DFT results

Calculations on the B1 lutetium monoselenide (110) surface (top layer LuSe, then LuSe) with r²SCAN yield a displacement of surface lutetium atoms away from the middle of the slab of -0.11 Å and a displacement of surface selenium atoms away from the middle of the slab of 0.12 Å.
Calculations on ZrTiCo (P4/nmm, #129) with r²SCAN yield a principal component of the electric field gradient at the zirconium site of 4.33 ×10²¹ V/m², a ηQ(Zr) of 0.00, a magnitude of the Zr quadrupole coupling constant of 18.4 MHz, a highest nuclear quadrupole resonance frequency of zirconium of 5.53 MHz, a principal component of the electric field gradient at the titanium site of 1.13 ×10²¹ V/m² and a ηQ(Ti) of 0.00.
With DFT-LDA, we obtain for IrAgCu2 (P4/mmm, #123) (at p = 5 GPa) (remark: without LO-TO splitting) a highest Γ-point phonon frequency of 271 cm⁻¹.
With r²SCAN, we obtain for RhPt5Cu2 (Pbam, #55) a Fermi-level density of states g(EF) in the presence of SOC of 0.75 per eV per atom and a cohesive energy per atom with spin-orbit coupling (SOC) of 4.95 eV per atom.
With HSE, we obtain for MgPt7Ge2Bi2 (I4/mmm, #139) a calculated band gap in the presence of spin-orbit coupling of 0.00 eV.
With r²SCAN + spin-orbit coupling, we obtain for electrons in ScSnNbO6 (P42nm) a Seebeck coefficient (1e+18 cm⁻³ doping, 600 K) of -628 uV/K, a Seebeck coefficient (1e+19 cm⁻³ doping, 600 K) of -430 uV/K, a Seebeck coefficient (1e+20 cm⁻³ doping, 600 K) of -239 uV/K and a Seebeck coefficient (1e+21 cm⁻³ doping, 600 K) of -91 uV/K.
With r²SCAN+rVV10, we obtain for BaLaAuSe3 (Cmcm, #63) a rate of change of the band gap with pressure of -16.1 meV/GPa, a calculated bandgap volume deformation potential αV of 0.78 eV, a calculated V(∂Eg^dir/∂V) of -1.20 eV and an incompressibility K of 48.1 GPa.
Calculations on the 193Ir Mössbauer spectrum of Ca2Ir2In3Al (Cm) with r²SCAN yield an average isomer shift relative to Ir metal of 0.58 mm/s.